Simulation summary

monoclinic CaLaMgTaO₆ [Pc, #7] | DFT-r2SCAN | unit cell volume: 246.0 Å³ | number of atoms in the cell: 20
trigonal In₃Ga₂AlN₆ [P3m1, #156] | PET-OMat-S (machine-learned potential) | conventional cell volume: 164.2 Å³ | number of atoms in the cell: 12
MnP-type MoAs [Pnma] | DFT-r2SCAN | unit cell volume (Z = 4): 130.2 Å³ | volume per atom: 16.27 Å³
monoclinic TiNb₅ [C2/m, #12] | DFT-PBEsol | cell volume (Z = 2): 208.1 Å³ | volume per atom: 17.34 Å³